| compound | symmetry | theory | average bond length from La to its 6 closest atoms [Å] |
|---|---|---|---|
| ScYLa2O6 | #1 | HSE06 hybrid DFT | 2.416 |